r2SCAN+U predicts that tetragonal MgFeAlO4 (P4_122) has a cell volume per atom of 9.9 Å³ per atom. r2SCAN meta-GGA predicts that a monoclinic Gd3Y13O24(2 1 -1) slab (C2) (terminated by 3 O over 3 O, 3 O, 3 O and GdY5 and, on the other side, terminated by 3 O over 3 O, 3 O, 3 O and Gd2Y4) has an average surface energy of 1.05 J m-2, an E_SS − E_V (filled surface states) of 0.45 eV, an empty surface state depth below E_C of 0.44 eV and a mean direction-averaged surface stress (tensile positive) of 0.8 N/m. r2SCAN shifted to the HSE06 gap gives hexagonal Rb2Ni3S4 (P6_3/mmc) a n_o(589 nm) of 2.60 and a n_c(589 nm) of 2.45. r2SCAN+rVV10 with HSE06 band edges predicts that a BaZrO3(100) (Pm-3m)/Sr2TiO4(001) (I4/mmm) heterostructure has a VBO (film − the substrate) of 0.109 eV and a CBO (film − the substrate) of 1.25 eV.